First-principles data

crystal & space group & functional & result \\
\hline
Bi3RhO7 & C2221 & r²SCAN & electrons per atom (filled shells, Bi 6s) 1.7; band centre from the Fermi level (filled shells, Bi 6s) -9.09 eV; electrons per atom (filled shells, Bi 6p) 1.2; band centre from the Fermi level (filled shells, Bi 6p) -4.80 eV; electrons per atom (filled shells, Rh 4d) 7.0; band centre from the Fermi level (filled shells, Rh 4d) -3.24 eV \\
Sr$_2$MnCu$_3$As$_4$ & P$\bar{4}$m2 & r²SCAN & electrons per atom (filled shells, As 4p) 4.3; band centre from the Fermi level (filled shells, As 4p) -3.48 eV \\